Crystal	Symmetry	Case	Theory	Remark	Static εr
LiScO2	I41/amd	-	r2SCAN	-	23.0
nickel(II) molybdate	Cmcm	-	r2SCAN+U and HSE06	-	6.9
MgVP4O12	C2/c	-	r2SCAN+U and HSE06	-	5.1
CsHgF₄	C2/c	-	r2SCAN+rVV10, with HSE06's ε∞	-	6.0
ordered Hg₀.₅Cd₀.₅Te	P4̄m2	-	r2SCAN and r2SCAN+rVV10	-	16.9
ordered Cd₀.₂Zn₀.₈Te₀.₈Se₀.₂	Imm2	-	r2SCAN and r2SCAN+rVV10	-	10.3
K₂LiAlH₆	R3̄m	-	r2SCAN	-	7.7
Sr3Ga2P4	C2/c	-	r2SCAN	-	16.4
GeSi3	P-4m2	-	r2SCAN	-	12.3
MgBeZnSe₃	P3m1	sheared by +2.4% between the [11̄00] and [0001] axes	PBEsol	-	8.8
ordered LiIn₀.₅Ga₀.₅Te₂	I4̄2m	-	PBEsol	doubtful	10.6
Ba₂CdAs₂	Cmc2₁	-	r2SCAN and r2SCAN+rVV10	-	17.1